DFT results

- Sr2MgMoO6 [Fm-3m]: DFT-r2SCAN energy of formation -2.89 eV/atom
- tetragonal Au8 Ca1 Zn4 [I4/mmm, #139]: DFT-r2SCAN elastic constant (C11) 175 GPa, elastic constant (C12) 101 GPa, elastic constant (C13) 84.8 GPa, elastic constant (C33) 142 GPa, elastic constant (C44) 13.0 GPa, elastic constant (C66) 27.3 GPa
- monoclinic As2 O8 Sr1 Zn2 [P2_1/c, #14], Li_Sr defect: r2SCAN with HSE06 band edges zero phonon line (electron capture at charge 0) 3.52 eV, relaxation energy (electron capture at charge 0) 1.21 eV, mean phonon energy (electron capture at charge 0) 59 meV, lower bound on the Huang Rhys factor (electron capture at charge 0) 20.7, classical barrier to nonradiative capture (electron capture at charge 0) 1.10 eV, emission peak if radiative (electron capture at charge 0) 2.31 eV
- Cu2ZnGeTe4 [I-4], Te vacancy, in the growth that favours it most: r2SCAN+rVV10 with HSE06 band edges (remark: further charges may be stable) formation energy with Fermi level in mid gap 1.90 eV
- CrON [C2/m]: DFT-HSE06 electronic permittivity 12.3, refractive index 3.51, birefringence 0.517, reflectance below the gap 0.310, electronic polarisability 4.75 Å³ per formula unit
- rhombohedral Cu1 Pt4 [R-3m, #166]: DFT-r2SCAN states at the Fermi level per eV per atom of its element (Pt 5d) 1.31, states at the Fermi level per eV per atom of its element (Cu 3d) 0.41
- tetragonal As2 Ce1 Co1 [P4/nmm, #129]: PET-OMat-S (machine-learned potential) lowest optical phonon at the zone centre (negative if imaginary) 86.83 cm⁻¹
- monoclinic O11 Se2 V2 [C2/c, #15], conduction-band electrons: HSE06+SOC highest power factor over relaxation time (300 K) 9.3 ×10¹⁰ W/(m K² s), highest power factor over relaxation time (600 K) 14 ×10¹⁰ W/(m K² s), highest power factor over relaxation time (900 K) 13 ×10¹⁰ W/(m K² s)
- tetragonal Ga2 Ge1 S1 [I-42d, #122], at 4 gigapascals: PET-OMat-S (machine-learned potential) lowest optical phonon at the zone centre (negative if imaginary) 65.16 cm⁻¹
- orthorhombic Cd8 S1 Se2 Te5 [Pmm2, #25]: DFT-PBEsol volume 31.4 Å³/atom
- LaYAl2 [P4/mmm]: DFT-HSE06 energy of formation -0.47 eV/atom
- monoclinic Cs3 F6 Ir1 [C2/m, #12]: DFT-r2SCAN electron mass (at 18° from [101]) 2.7 m_e, electron mass (at 14° from [10−1]) 3.3 m_e, electron mass (along b) 3.7 m_e
- triclinic C10H28Cl4P4Si [P-1, #2]: r2SCAN+rVV10 energy of formation -0.33 eV/atom
- TlCuI2Br6 [P-1]: r2SCAN+rVV10 field gradient Vzz (Tl) 12.1 ×10²¹ V/m², field gradient's asymmetry (Tl) 0.88, field gradient Vzz (Cu) -7.83 ×10²¹ V/m², field gradient's asymmetry (Cu) 0.06, quadrupole coupling size (Cu) 41.7 MHz, highest NQR line (Cu) 20.8 MHz
- triclinic Cl2 Re3 S4 Tl1 [P-1, #2]: r2SCAN+rVV10 mean Bader charge (Tl) 0.77 e, mean Bader charge (Re) 1.02 e, mean Bader charge (S) -0.67 e, mean Bader charge (Cl) -0.59 e
- BaPt4In6 [I-42m]: DFT-r2SCAN elastic constant (C11) 172 GPa, elastic constant (C12) 49.8 GPa, elastic constant (C13) 64.3 GPa, elastic constant (C33) 182 GPa, elastic constant (C44) 51.2 GPa, elastic constant (C66) 37.0 GPa
- monoclinic Ba2 Ga1 O5 Y1 [P2_1/c, #14]: DFT-r2SCAN hole mass (along b) 4.7 m_e, hole mass (at 2° from c) 5.0 m_e, hole mass (at 2° from the normal to the bc plane) 31 m_e
- tetragonal Cd2 Hf1 O4 [P4_122, #91]: DFT-r2SCAN density 7.85 g/cm³, energy above competing phases 37 meV/atom, cohesive energy 5.15 eV/atom
- CaAl2O4-II, Si_Al defect, Wyckoff 4e, x = 0.23, y = 0.06, z = 0.37: DFT-HSE06 (remark: further charges may be stable) transition level above valence band (+1/-1) 6.16 eV, transition level below conduction band (+1/-1) 0.10 eV
- rhombohedral Ba4 Br1 F1 N2 [R-3m, #166]: DFT (LDA) hole mass (harmonic mean over directions) 2.429 m_e
- tetragonal Mo1 Ni4 [I4/m, #87]: DFT-r2SCAN shear modulus 97.4 GPa, Young's modulus 258 GPa, Poisson ratio 0.33, density 9.70 g/cm³, hydrostatic bulk modulus 249 GPa, universal anisotropy index 1.1; vs experiment: Ni0.8Mo0.2 (alloy, Fm-3m): Young's modulus = 189 GPa (film, electrodeposited, 29 wt% Mo, about 6 nm grains, nanoindentation)
- rhombohedral Cu1 In4 S8 Sb1 [R3m, #160]: r2SCAN+SOC (remark: The undoped crystal's own electrons and holes change the coefficient by 10 μV/K or more up to 10²⁰ per cm³ at 300 K, up to 10²⁰ at 600 K and up to 10²¹ at 900 K, and the second set's often at heavier doping and lower temperature too. Those values, of which some even have their sign reversed, hang on the gap, and on giving electrons and holes the same relaxation time. r2SCAN usually makes a gap too narrow. HSE06 gives these bands a gap of 0.36 eV) undoped Seebeck coefficient (300 K) -32 μV/K, undoped Seebeck coefficient (600 K) -40 μV/K, undoped Seebeck coefficient (900 K) -49 μV/K
- tetragonal Br2 Ca3 I1 P1 [P4/mmm, #123]: SevenNet-0 (machine-learned potential) lowest optical phonon at the zone centre (negative if imaginary) 20.07 cm⁻¹
- rutile MgF2 [P42/mnm], interstitial H: DFT-HSE06 transition level above valence band (+1/-1) 6.76 eV, transition level below conduction band (+1/-1) 2.72 eV